First-principles data

Task: estimate the HSE06 result for CdInSnS4 [Imma].
Answer: calculated band gap with spin-orbit coupling 0.00 eV